| Crystal | Symmetry | Functional | Sizes of spin moments (with spin-orbit coupling, V) [μB] |
|---|---|---|---|
| monoclinic VSnF2 | C2/m, No. 12 | r2SCAN+U+rVV10 | 2.26 |